Computed values

A random alloy of Nb3Te0.5Pb0.5 (Pm-3n) was studied in r²SCAN, where its ΔHf equals -0.13 eV per atom.